CrFe2AlC (P4/mmm) was studied in DFT (r2SCAN), where its cell volume V (Z = 1) equals 55.95 Å³ and its volume per atom equals 11.19 Å³.
LiTi₂S₄ (P3m1, no. 156) was studied in r2SCAN+rVV10, where its cell volume V (Z = 1) equals 121.5 Å³.
Within DFT (PBEsol), Ni8GeSi3 (Pm) is found to have a cell volume V (12 atoms) of 129.9 Å³ and a volume per atom of 10.83 Å³.
Within DFT (PBEsol), Mn₂Pt₂Ni₅ (C2/m, no. 12) is found to have a cell volume V of 218.1 Å³, a number of formula units Z of 2 and a volume per atom of 12.12 Å³.
NiGeSe (Pca2₁, no. 29) was studied in DFT (r2SCAN), where its cell volume V equals 195.0 Å³, its number of formula units Z equals 4 and its volume per atom equals 16.25 Å³.
Within r2SCAN+U, AgCrVO4 (P1) is found to have a cell volume V of 189.7 Å³ and a number of formula units Z of 2.
Within r2SCAN+D3(BJ), ScSb₃Se₄S₂ (Pm, no. 6) is found to have a cell volume V (Z = 1) of 258.9 Å³.
ordered ZnSe₀.₅Te₀.₅ (P3m1, no. 156) was studied in PET-OMAD-S (machine-learned potential), where its cell volume V (4 atoms) equals 100.7 Å³ and its volume per atom equals 25.19 Å³.
Ni₄CoGeO₈ (F-43m, no. 216) was studied in hybrid DFT (HSE06), where its cell volume V equals 553.3 Å³, its number of formula units Z equals 4 and its volume per atom equals 9.880 Å³.
Within r2SCAN+rVV10, ZnCl2 (R-3m) is found to have a cell volume V (hexagonal axes) of 188.5 Å³ and a number of formula units Z of 3.
Th2Cu (I4/mcm) was studied in DFT (PBEsol), where its cell volume V (12 atoms) equals 292.5 Å³.
Al₂NP (P-3m1, no. 164) was studied in DFT-LDA, where its cell volume V (Z = 1) equals 45.68 Å³ and its volume per atom equals 11.42 Å³.
Within DFT (r2SCAN), Y₃Mg₂Ni₂ (Cmmm, no. 65) is found to have a cell volume V (14 atoms) of 320.5 Å³.
Within DFT (r2SCAN), V₃Cu (Cmmm, no. 65) is found to have a cell volume V (8 atoms) of 102.1 Å³.
Rb₂RuCl₅Br (I4mm, no. 107) was studied in DFT (PBEsol), where its cell volume V equals 487.6 Å³ and its number of atoms in the cell equals 18.
Within SevenNet-0 (machine-learned potential), MgFeGe (P-62m, no. 189) is found to have a cell volume V of 135.4 Å³ and a number of atoms in the cell of 9.
ordered Nb₀.₅Ta₀.₅SiC₂ (P3m1, no. 156) was studied in DFT (PBEsol), where its cell volume V (8 atoms) equals 97.41 Å³.
Ca₃Hf₃Sb₂P₄ (P-1, no. 2) was studied in DFT (r2SCAN), where its cell volume V (Z = 1) equals 278.2 Å³.
Within DFT (r2SCAN), MgPd₂Sn (Fm-3m, no. 225) is found to have a cell volume V of 267.3 Å³ and a number of formula units Z of 4.
V₄Ru₈Ga₃Si (Pmmm, no. 47) was studied in DFT (r2SCAN), where its cell volume V equals 211.9 Å³, its number of atoms in the cell equals 16 and its volume per atom equals 13.25 Å³.
Within DFT (PBEsol), KO (P42/mnm) (remark: doubtful: two programs disagree under PBEsol) is found to have a cell volume V (8 atoms) of 167.8 Å³.
ThCu₂Sn₂ (P4/nmm, no. 129) was studied in DFT (r2SCAN), where its cell volume V (Z = 2) equals 207.8 Å³.
Sr₂CdIrO₆ (P2₁/c, no. 14) was studied in DFT (r2SCAN), where its cell volume V equals 271.4 Å³, its number of formula units Z equals 2 and its volume per atom equals 13.57 Å³.
Within DFT (r2SCAN), MgPd₅Zn₆ (Immm, no. 71) is found to have a cell volume V of 343.9 Å³ and a number of formula units Z of 2.
MnHgPb (P-43m, no. 215) was studied in DFT (PBE), where its cell volume V equals 294.5 Å³ and its number of formula units Z equals 4.
TiPt₂S₂Se₄ (P3m1, no. 156) was studied in r2SCAN+D3(BJ), where its cell volume V equals 189.0 Å³, its number of atoms in the cell equals 9 and its volume per atom equals 21.00 Å³.
C15 LaPt₂ (Fd-3m, no. 227) was studied in SCAN, where its cell volume V equals 466.1 Å³ and its number of formula units Z equals 8.
Within DFT (PBEsol), Sc₂O₃ (R-3c, no. 167) is found to have a cell volume V (hexagonal axes, Z = 6) of 345.1 Å³.
Sc3GaN (P63/mmc) was studied in DFT (r2SCAN), where its cell volume V (Z = 2) equals 171.9 Å³.
Ge2Au2Te5 (P-3m1) was studied in rev-vdW-DF2, where its cell volume V (Z = 1) equals 239.0 Å³ and its volume per atom equals 26.56 Å³.
VTaC₂ (R-3m, no. 166) was studied in MACE-MPA-0 (machine-learned potential), where its cell volume V (hexagonal axes) equals 121.6 Å³, its number of atoms in the cell equals 12 and its volume per atom equals 10.14 Å³.
Within DFT (r2SCAN), Ga₂Se₂S (Cc, no. 9) is found to have a cell volume V of 485.6 Å³, a number of formula units Z of 4 and a volume per atom of 24.28 Å³.